r²SCAN predicts that Zr4CoNi3 [Pmm2] has a shear modulus μ of 34.4 GPa, a Young's modulus (Y) of 95.6 GPa, a Poisson ratio (ν) of 0.39, a D_calc of 7.57 g cm⁻³, a bulk modulus of elasticity of 142 GPa and a universal anisotropic index of 5.9.
r²SCAN gives O₅Ta₂ [Cm] a shear modulus μ of 79.0 GPa, a Young's modulus (Y) of 201 GPa, a Poisson ratio (ν) of 0.27, a D_calc of 8.20 g cm⁻³, a bulk modulus of elasticity of 147 GPa and a universal anisotropic index of 0.53. In experiments on O5Ta2 (amorphous), the Young's modulus is 140 GPa (500 nm thick deposited film, nanoindentation). In experiments on O5Ta2 (phase not stated), the shear modulus is 58 GPa (effective C44 of textured sputtered film, surface acoustic waves), the Poisson's ratio is 0.29 (film) and the density is 8.2 g/cm³ (given as specific gravity).
r²SCAN gives B₆Ir₉Y₂ [P6/mmm] a shear modulus μ of 139 GPa, a Young's modulus (Y) of 352 GPa, a Poisson ratio (ν) of 0.27, a D_calc of 14 g cm⁻³, a bulk modulus of elasticity of 256 GPa and a universal anisotropic index of 0.10.
r²SCAN predicts that TbRu2Ge2 [I4/mmm] has a shear modulus μ of 67.0 GPa, a Young's modulus (Y) of 175 GPa, a Poisson ratio (ν) of 0.30, a D_calc of 9.53 g cm⁻³, a bulk modulus of elasticity of 148 GPa and a universal anisotropic index of 0.16.